First-principles data

r²SCAN+U gives CaMg4V3O12 (Cc) a magnetisation of 0.051 T.
r2SCAN predicts that Cs2SCl6 (Fm-3m) has a density of 3.114 g/cm³, a mean distance to the nearest neighbour of 2.628 Å, a lattice constant a of 10.29 Å and a mean distance from the S site to its 6 nearest neighbours of 2.337 Å.